First-principles data

According to r²SCANh, Mg3CdO4 (Pmn21) has a conventional cell volume of 203.4 Å³ and a number of formula units Z of 2.
At the PET-OMat-S (machine-learned potential) level, Co1 Ru1 Ta1 Ti1 (P4mm, no. 99) shows a unit cell volume (4 atoms) of 58.61 Å³.
According to LDA, zinc-blende MgSe has a unit cell volume of 202.2 Å³ and a number of formula units Z of 4.
According to GAM, TiMo2Ru (I4/mmm) has a conventional cell volume (16 atoms) of 243.6 Å³.
According to MACE-MPA-0 (machine-learned potential), Fe5 Ni1 Rh4 (P4/m, no. 83) has a cell volume of 133.5 Å³ and a number of atoms in the cell of 10.
At the PET-OMat-S (machine-learned potential) level, Pb3Be3S2Se4 (P4mm) shows a volume of the unit cell of 285.6 Å³ and a number of atoms in the cell of 12.
At the PET-OMat-S (machine-learned potential) level, CoAuIn3 (P3m1) shows a conventional cell volume (5 atoms) of 101.2 Å³ and a volume per atom of 20.23 Å³.
At the r²SCAN level, Ni1 Pd6 Ta2 (Fmmm, no. 69) shows a unit cell volume of 541.8 Å³ and a number of formula units Z of 4.
At the r²SCAN level, LuAg6O8Cl (Fm-3m) shows a volume of the conventional unit cell of 958.7 Å³ and a number of formula units Z of 4.
At the GGA-PBE level, Ga2 N3 Y1 (Immm, no. 71) shows a conventional cell volume (Z = 2) of 139.2 Å³.
According to GGA-PBEsol, CdZn2S3 (Cc) has a cell volume (Z = 4) of 500.9 Å³ and a volume per atom of 20.87 Å³.
According to HSE, Hf4 O1 (Pm-3m, no. 221) has a unit cell volume (Z = 1) of 91.72 Å³.
According to r²SCAN, Pd1 Si2 Zr2 (Immm, no. 71) has a cell volume of 169.9 Å³ and a number of formula units Z of 2.
According to r²SCAN, Ba1 Ga2 Ge1 Te5 (P-1, no. 2) has a unit-cell volume of 1324 Å³ and a number of formula units Z of 4.
According to MACE-MPA-0 (machine-learned potential), Ge2 Si2 Ta1 Ti3 (Pmmm, no. 47) has a volume of the unit cell of 126.2 Å³ and a number of atoms in the cell of 8.
According to PET-OMat-S (machine-learned potential), layered perovskite Sr2VO4 has a unit cell volume of 194.0 Å³ and a number of atoms in the cell of 14.
At the r²SCAN level, GeSiC2 (P-4m2) shows a unit cell volume of 44.40 Å³, a number of formula units Z of 1 and a volume per atom of 11.10 Å³.
According to HSE, Ag9 Li1 (Pmmm, no. 47) has a unit cell volume (10 atoms) of 175.2 Å³.
At the PET-OMat-S (machine-learned potential) level, Ge1 Si5 (I-4m2, no. 119) shows a conventional cell volume of 250.6 Å³ and a number of atoms in the cell of 12.
According to PET-OMat-S (machine-learned potential), Bi6 S1 Sb4 Se1 (C2/m, no. 12) has a unit cell volume of 742.7 Å³ and a number of atoms in the cell of 24.
At the r²SCAN+SOC level, La1 Pt1 Si2 (Cmcm, no. 63) shows a conventional cell volume (16 atoms) of 314.4 Å³.
At the vdW-DF3-opt2 level, pyrite-type CoSe2 shows a unit-cell volume of 194.2 Å³ and a number of atoms in the cell of 12.
According to PET-OMat-S (machine-learned potential), C1 Cr1 N1 Zr1 (R3m, no. 160) (remark: not the ground state) has a volume of the conventional unit cell (hexagonal axes) of 129.3 Å³ and a number of formula units Z of 3.
At the HSE level, Ca1 Fe2 O5 Y1 (P4/mmm, no. 123) shows a unit-cell volume (9 atoms) of 109.3 Å³.
At the HSE level, Tl2Ti4(AsO4)(PO4)5 (C2) shows a unit cell volume (72 atoms) of 962.6 Å³ and a volume per atom of 13.37 Å³.
According to r²SCAN+rVV10, Br2 Cs1 I4 Rb1 Sn2 (P2_1, no. 4) has a conventional cell volume of 842.8 Å³ and a number of formula units Z of 2.
According to MACE-MPA-0 (machine-learned potential), YIr2In (P63/mmc) has a cell volume (8 atoms) of 160.1 Å³.
According to GGA-PBEsol, MnFeNi6 (P4/mmm) has a unit cell volume (Z = 1) of 85.76 Å³.
According to HSE, In6WO12 (R-3) has a cell volume V (hexagonal axes, Z = 3) of 699.4 Å³.
According to RPBE, Li1 Zn1 (Pm-3m, no. 221) has a unit cell volume of 30.42 Å³, a number of atoms in the cell of 2 and a volume per atom of 15.21 Å³.
At the r²SCAN level, Ge1 Mn1 Ti6 (P2_1/m, no. 11) shows a cell volume of 521.6 Å³ and a number of formula units Z of 4.
According to r²SCAN, NaCl-type GaTe has a unit-cell volume (Z = 4) of 201.1 Å³.